First-principles data

[r²SCAN+rVV10] GaCuGeS4 (I-4, #82): total spin moment = 0.00 μB/formula unit
[r2SCAN] CuYPbSe3 (Cmcm, #63): total spin moment = 0.00 μB/formula unit
[r2SCAN] TaTlCs2S4 (Cmc21, #36): total spin moment = 0.00 μB/formula unit
[rev-vdW-DF2] Ba5Sb2Te4F8 (Fmm2, #42): total spin moment = 0.00 μB/formula unit
[PBE] Sr3VSbBi2 (Cmce, #64) (remark: another spin order may be lower): total spin moment = 2.00 μB/formula unit
[r2SCAN] L10 PtV: total spin moment = 0.00 μB/formula unit
[r2SCAN] La2O (P4/mmm, #123): total spin moment = 0.00 μB/formula unit
[r2SCAN] Ti2Zr2GeSi (P4mm, #99): total spin moment = 1.65 μB/formula unit
[PBEsol] Co4Fe4SiGe3 (Cm, #8) (remark: another spin order may be lower): total spin moment = 9.94 μB/formula unit
[r2SCAN] Ni5Lu (P6/mmm, #191): total spin moment = 1.92 μB/formula unit
[r2SCAN] Pd8Ge2As (R-3c, #167): total spin moment = 0.00 μB/formula unit
[r²SCAN+rVV10] PdAsP (C2, #5): total spin moment = 0.00 μB/formula unit
[r2SCAN] Be3Rh4Ti (P4/mmm, #123): total spin moment = 0.00 μB/formula unit
[LDA] Sm2Ir3PdSi4 (P-4m2) (remark: another spin order may be lower): total spin moment = 11.26 μB/formula unit
[r2SCAN] ReAgN2 (P63/mmc, #194): total spin moment = 0.00 μB/formula unit
[PBE+D3(BJ)] ReNbW2S8 (P3m1, #156): total spin moment = 0.33 μB/formula unit
[RPBE] Cr2Nb3N5 (C2/m, #12) (remark: another spin order may be lower): total spin moment = 5.39 μB/formula unit
[r2SCAN] BeZrAs (P4/nmm, #129): total spin moment = 0.00 μB/formula unit
[r2SCAN] Fe3Al5 (P4/mmm): total spin moment = 0.00 μB/formula unit
[r2SCAN] FeB2 (iron diboride) (Pmmn, #59): total spin moment = 0.00 μB/formula unit
[r2SCAN] Zn2NI (Pnma, #62): total spin moment = 0.00 μB/formula unit
[r²SCAN+rVV10] CuCl5 (P2/m, #10): total spin moment = 0.88 μB/formula unit
[r2SCAN] Al2Ti6C (Fm-3m, #225): total spin moment = 2.36 μB/formula unit
[r2SCAN] IrYRb3O6 (R-3c, #167): total spin moment = 0.00 μB/formula unit